Calculated properties

r2SCAN meta-GGA gives ZrTi5Ru4 (space group P4/mmm) a ΔH_f of -0.65 eV per atom. r2SCAN+rVV10 predicts that P63mc Ru7B3(11-20) on Cmcm InBr(110) (remark: this method failed a lab check: work of separation) has a W_sep of 1.60 J m-2.